Compound & Symmetry & Theory & Result \\
\hline
HgH2F5 & P1 & r2SCAN+rVV10 & electron effective mass for density of states calculations 24 mₑ; effective density of states in the conduction band at 300 K 3e+21 per cm³; separation between the lowest conduction band and the next one of the same spin 3.45 eV; m*$_{DOS}$,h 27 mₑ; N$_v$ at 300 K 3.4e+21 per cm³; ΔE to next VB (same spin) 0.59 eV \\
orthorhombic SrCaZnSi$_3$ & #69 & r2SCAN meta-GGA & G 47.3 GPa; elastic modulus (E) 114 GPa; Poisson ratio (ν) 0.21; mass density 3.50 g/cm³; B 61.2 GPa; universal anisotropy factor A$_U$ 0.31 \\